Computed values

At the r2SCAN+rVV10 level, C7H14N4OS (P-1) shows a field gradient Vzz (O) of 19.8 ×10²¹ V/m², a field gradient's asymmetry (O) of 0.60, a quadrupole coupling size (O) of 12.3 MHz, a highest NQR line (O) of 3.47 MHz, a field gradient Vzz (S) of 20.6 ×10²¹ V/m² and a field gradient's asymmetry (S) of 0.71.
According to r²SCAN, PdPtAg (P3m1) has a field gradient Vzz (Pd) of -3.56 ×10²¹ V/m², a field gradient's asymmetry (Pd) of 0.00, a quadrupole coupling size (Pd) of 56.8 MHz, a highest NQR line (Pd) of 17.0 MHz, a field gradient Vzz (Ag) of -3.63 ×10²¹ V/m² and a field gradient's asymmetry (Ag) of 0.00.
According to r²SCAN, ScMg3Pd4 (P4/mmm) has a field gradient Vzz (Sc) of 1.10 ×10²¹ V/m², a field gradient's asymmetry (Sc) of 0.00, a quadrupole coupling size (Sc) of 5.84 MHz, a highest NQR line (Sc) of 1.25 MHz, a field gradient Vzz (Pd) of 4.14 ×10²¹ V/m² and a field gradient's asymmetry (Pd) of 0.77.
According to r²SCAN, Y8C3Te2 (P-1) has a field gradient Vzz (Te) of 4.42 ×10²¹ V/m² and a field gradient's asymmetry (Te) of 0.36.
At the r²SCAN level, LaPt4Si (Cmcm) shows a field gradient Vzz (La) of 4.10 ×10²¹ V/m², a quadrupole coupling size (La) of 20.4 MHz, a highest NQR line (La) of 4.37 MHz, a field gradient Vzz (Si) of 2.97 ×10²¹ V/m² and a field gradient's asymmetry (Si) of 0.08.
According to r²SCAN, HfTaCu2Si4 (P4mm) has a field gradient Vzz (Hf) of 2.31 ×10²¹ V/m², a field gradient's asymmetry (Hf) of 0.00, a quadrupole coupling size (Hf) of 189 MHz, a highest NQR line (Hf) of 40.4 MHz, a field gradient Vzz (Ta) of -8.66 ×10²¹ V/m² and a field gradient's asymmetry (Ta) of 0.00.
According to r2SCAN+rVV10, Ba6SbP2Cl3 (C2/m) has a field gradient Vzz (Sb) of 6.04 ×10²¹ V/m², a field gradient's asymmetry (Sb) of 0.21, a quadrupole coupling size (Sb) of 79.3 MHz, a highest NQR line (Sb) of 23.6 MHz, a field gradient Vzz (P) of 1.38 ×10²¹ V/m² and a field gradient's asymmetry (P) of 0.19.
At the r2SCAN+rVV10 level, Y5PtSb2 (Pnma) shows a field gradient Vzz (Sb) of -5.52 ×10²¹ V/m², a field gradient's asymmetry (Sb) of 0.87, a quadrupole coupling size (Sb) of 72.5 MHz and a highest NQR line (Sb) of 19.6 MHz.
At the r2SCAN+U+rVV10 level, KNiFe2Cl8 (C2/m) shows a field gradient Vzz (K) of -1.83 ×10²¹ V/m², a field gradient's asymmetry (K) of 0.19, a quadrupole coupling size (K) of 2.66 MHz, a highest NQR line (K) of 1.34 MHz, a field gradient Vzz (Ni) of -2.00 ×10²¹ V/m² and a field gradient's asymmetry (Ni) of 0.17.
At the r²SCAN level, Ti4CoIn3 (P4/mmm) shows a field gradient Vzz (Co) of -1.82 ×10²¹ V/m², a field gradient's asymmetry (Co) of 0.64, a quadrupole coupling size (Co) of 18.5 MHz and a highest NQR line (Co) of 3.79 MHz.
At the r²SCAN level, Mg2CuGa3 (Pmm2) shows a field gradient Vzz (Cu) of 3.62 ×10²¹ V/m², a field gradient's asymmetry (Cu) of 0.09, a quadrupole coupling size (Cu) of 19.3 MHz and a highest NQR line (Cu) of 9.64 MHz.
At the r²SCAN level, Ca3Ag3Zn (C2/m) shows a field gradient Vzz (Zn) of 2.20 ×10²¹ V/m², a field gradient's asymmetry (Zn) of 0.09, a quadrupole coupling size (Zn) of 6.48 MHz and a highest NQR line (Zn) of 1.94 MHz.
At the r2SCAN+rVV10 level, C18H16N2O2 (Pnc2) shows a field gradient Vzz (O) of -15.5 ×10²¹ V/m², a field gradient's asymmetry (O) of 0.08, a quadrupole coupling size (O) of 9.60 MHz, a highest NQR line (O) of 2.88 MHz, a field gradient Vzz (N) of -9.71 ×10²¹ V/m² and a field gradient's asymmetry (N) of 0.03.
At the r²SCAN level, TiPdAg (I4mm) shows a field gradient Vzz (Ti) of 0.84 ×10²¹ V/m², a field gradient's asymmetry (Ti) of 0.00, a quadrupole coupling size (Ti) of 5.01 MHz, a highest NQR line (Ti) of 1.07 MHz, a field gradient Vzz (Pd) of -5.95 ×10²¹ V/m² and a field gradient's asymmetry (Pd) of 0.00.
At the r2SCAN+rVV10 level, SrAgAs (I41md) shows a field gradient Vzz (Sr) of -2.23 ×10²¹ V/m², a field gradient's asymmetry (Sr) of 0.46, a quadrupole coupling size (Sr) of 16.4 MHz, a highest NQR line (Sr) of 2.69 MHz, a field gradient Vzz (Ag) of 22.3 ×10²¹ V/m² and a field gradient's asymmetry (Ag) of 0.01.
At the r²SCAN level, RuRhPdPt (P4mm) shows a field gradient Vzz (Pd) of 1.62 ×10²¹ V/m², a field gradient's asymmetry (Pd) of 0.00, a quadrupole coupling size (Pd) of 25.8 MHz and a highest NQR line (Pd) of 7.75 MHz.
At the r²SCAN level, Y(HF)(BF4)2F (P21/m) shows a field gradient Vzz (Y) of 7.70 ×10²¹ V/m², a field gradient's asymmetry (Y) of 0.13, a field gradient Vzz (H) of 3.16 ×10²¹ V/m², a field gradient's asymmetry (H) of 0.03, a quadrupole coupling size (H) of 0.219 MHz and a highest NQR line (H) of 0.166 MHz.
At the r2SCAN+rVV10 level, Ba3PBr2 (Fddd) shows a field gradient Vzz (P) of 0.57 ×10²¹ V/m² and a field gradient's asymmetry (P) of 0.13.
At the r2SCAN+rVV10 level, C8H14Cl2Cu2N4S2 (P21/c) shows a field gradient Vzz (Cu) of 4.98 ×10²¹ V/m², a field gradient's asymmetry (Cu) of 0.72, a quadrupole coupling size (Cu) of 26.5 MHz, a highest NQR line (Cu) of 14.4 MHz, a field gradient Vzz (S) of 17.4 ×10²¹ V/m² and a field gradient's asymmetry (S) of 0.47.
At the r2SCAN+rVV10 level, C14H15ClN2O2S (P-1) shows a field gradient Vzz (S) of 21.0 ×10²¹ V/m², a field gradient's asymmetry (S) of 0.55, a quadrupole coupling size (S) of 35.2 MHz, a highest NQR line (S) of 18.5 MHz, a field gradient Vzz (Cl) of 34.7 ×10²¹ V/m² and a field gradient's asymmetry (Cl) of 0.10.
According to r²SCAN, Gd2Mn3Cu9P7 (P-6) has a field gradient Vzz (Mn) of -1.22 ×10²¹ V/m², a field gradient's asymmetry (Mn) of 0.64, a quadrupole coupling size (Mn) of 9.73 MHz and a highest NQR line (Mn) of 2.73 MHz.
According to r2SCAN+rVV10, Tl2ScPuSe4 (P2/m) has a field gradient Vzz (Sc) of 0.56 ×10²¹ V/m², a field gradient's asymmetry (Sc) of 0.85, a quadrupole coupling size (Sc) of 2.96 MHz and a highest NQR line (Sc) of 0.585 MHz.
According to r²SCAN, La2Ru3RhGe4 (P-4m2) has a field gradient Vzz (La) of -15.1 ×10²¹ V/m², a field gradient's asymmetry (La) of 0.03, a quadrupole coupling size (La) of 75.4 MHz, a highest NQR line (La) of 16.2 MHz, a field gradient Vzz (Rh) of 0.05 ×10²¹ V/m² and a field gradient's asymmetry (Rh) of 0.00.
At the r²SCAN level, VPd4Ag (Pmmm) shows a field gradient Vzz (V) of 3.13 ×10²¹ V/m², a field gradient's asymmetry (V) of 0.00, a quadrupole coupling size (V) of 3.94 MHz, a highest NQR line (V) of 0.844 MHz, a field gradient Vzz (Ag) of 1.17 ×10²¹ V/m² and a field gradient's asymmetry (Ag) of 0.17.